Computed values

Sn2Pb3Si3 in R3m was studied in DFT-LDA, where its volume of the unit cell (hexagonal axes) equals 643.7 Å³, its number of formula units Z equals 3 and its volume per atom equals 26.82 Å³.

Ca₃SnTi₂O₉ in Cmmm was studied in GGA-PBEsol, where its volume of the unit cell (30 atoms) equals 357.9 Å³ and its volume per atom equals 11.93 Å³.

Within r²SCAN, Ti₃C₂N in Immm is found to have a volume of the unit cell (Z = 2) of 118.7 Å³ and a volume per atom of 9.890 Å³.

Within r2SCANh, Pb₁₆PdZr₃Ti₁₂O₄₈ in P4mm is found to have a volume of the unit cell of 1050 Å³ and a number of formula units Z of 1.

CdZn4SSe4 in Imm2 was studied in Stillinger-Weber (force field), where its volume of the unit cell equals 462.9 Å³ and its number of formula units Z equals 2.

La3As2Bi in P-3m1 was studied in MACE-MPA-0 (machine-learned potential), where its volume of the unit cell (Z = 1) equals 191.8 Å³.

Within BEEF-vdW, La₄CuAl in P4/mmm is found to have a volume of the unit cell of 179.9 Å³ and a number of formula units Z of 1.

Within rev-vdW-DF2, orthorhombic palladium disulfide is found to have a volume of the unit cell of 229.8 Å³ and a number of atoms in the cell of 12.

Within MACE-MPA-0 (machine-learned potential), PdCo in R3̄m (remark: not the ground state) is found to have a volume of the unit cell (hexagonal axes) of 80.74 Å³ and a number of formula units Z of 3.

CrGa₄ in Im3̄m was studied in r²SCAN, where its volume of the unit cell equals 175.4 Å³, its number of atoms in the cell equals 10 and its volume per atom equals 17.54 Å³.

Within r2SCAN+D3(BJ), CO2 in C2/c is found to have a volume of the unit cell of 183.1 Å³, a number of formula units Z of 4 and a volume per atom of 15.26 Å³.

Cu₄SiGeS₆ in P1 was studied in GGA-PBEsol, where its volume of the unit cell equals 210.3 Å³, its number of formula units Z equals 1 and its volume per atom equals 17.52 Å³.

ZrGeTe in P4/nmm was studied in MACE-MPA-0 (machine-learned potential), where its volume of the unit cell (6 atoms) equals 129.7 Å³.

Within r²SCAN, HfZrS4 in R-3m is found to have a volume of the unit cell (hexagonal axes) of 348.6 Å³, a number of formula units Z of 3 and a volume per atom of 19.37 Å³.

Within PET-OMAD-S (machine-learned potential), ordered Ta₀.₅Nb₀.₅VO₅ in Pm is found to have a volume of the unit cell of 180.9 Å³ and a number of atoms in the cell of 14.

Within MACE-MPA-0 (machine-learned potential), Ga₄SiGeSe₂ in I4̄ is found to have a volume of the unit cell of 385.2 Å³ and a number of formula units Z of 2.

Within GGA-PBEsol, Pb₂OF₅ in C2/m is found to have a volume of the unit cell of 497.2 Å³ and a number of atoms in the cell of 32.

Within rigid-ion Morse (force field), BaNd₂CoO₅ in Immm is found to have a volume of the unit cell (18 atoms) of 271.7 Å³ and a volume per atom of 15.09 Å³.

Sn₅S₃Se₂ in C2/m was studied in r²SCAN, where its volume of the unit cell equals 511.9 Å³ and its number of formula units Z equals 2.

CS₂ (carbon bisulfide) in P4₂/mnm was studied in DFT-LDA, where its volume of the unit cell (6 atoms) equals 134.7 Å³ and its volume per atom equals 22.46 Å³.

Within r²SCAN, NiRhAl₂ in P4/mmm is found to have a volume of the unit cell (4 atoms) of 50.10 Å³ and a volume per atom of 12.53 Å³.

Within r²SCAN, Ca₂Ru₂As₂N in C2/m is found to have a volume of the unit cell (14 atoms) of 252.6 Å³ and a volume per atom of 18.04 Å³.

La₂CoTiO₆ in P4/mmm was studied in GGA-PBEsol, where its volume of the unit cell (Z = 1) equals 113.7 Å³ and its volume per atom equals 11.37 Å³.

GaAl₂As₃ in P3m1 was studied in WC, where its volume of the unit cell equals 137.8 Å³, its number of atoms in the cell equals 6 and its volume per atom equals 22.97 Å³.